With PBEsol+DMFT, we obtain for Nb1 S3 Te1 Zr1 (No. 156) an electronic heat capacity coefficient γ of 10.380 mJ/(mol K²). With PBEsol+DMFT, we obtain for CuAl2-type Ta2Ni an electronic heat capacity coefficient γ of 7.803 mJ/(mol K²). Calculations on O6 Ru2 Sr1 (No. 193) with DFT-r2SCAN yield an isochoric heat capacity (50 K) of 28.8 J/(mol K), an isochoric heat capacity (100 K) of 69.3 J/(mol K), an isochoric heat capacity (200 K) of 133.2 J/(mol K), an isochoric heat capacity (298 K) of 170.1 J/(mol K), an isochoric heat capacity (600 K) of 207.9 J/(mol K) and an isochoric heat capacity (1000 K) of 217.8 J/(mol K). Calculations on Li8PbO6 (R-3) with DFT-r2SCAN yield a vibrational entropy (50 K) of 9 J/(mol K), a vibrational entropy (100 K) of 42 J/(mol K), a vibrational entropy (200 K) of 141 J/(mol K), a vibrational entropy (298 K) of 238 J/(mol K), a vibrational entropy (600 K) of 459 J/(mol K) and a vibrational entropy (1000 K) of 640 J/(mol K). With DFT-r2SCAN, we obtain for Ni2In3 with 2/12 of the In sublattice occupied by Pb (remark: it fails the test of stability) a volume change on forming from the elements of -11.7 %, a heat of formation of -0.141 eV/atom and an energy above competing phases of 0.060 eV/atom. Calculations on N3 Ti4 Zn1 (No. 194) with r2SCAN, quasi-harmonic to first order, at constant pressure, with the electrons' part, if any yield a heat capacity at constant pressure at 300 K by r2SCAN of 159.2 J/(mol K). Calculations on thoreaulite (SnTa2O6) with DFT-r2SCAN yield a vibrational entropy (50 K) of 16.2 J/(mol K), a vibrational entropy (100 K) of 53.1 J/(mol K), a vibrational entropy (200 K) of 128.7 J/(mol K), a vibrational entropy (298 K) of 192.6 J/(mol K), a vibrational entropy (600 K) of 327.6 J/(mol K) and a vibrational entropy (1000 K) of 436.5 J/(mol K). With DFT-r2SCAN, we obtain for co-substituted Pd5Al3 (Pt on 6/20 Pd sites, Sn on 2/12 Al sites) a volume change on forming from the elements of -8.01 %, a heat of formation of -0.844 eV/atom and an energy above competing phases of 0.022 eV/atom.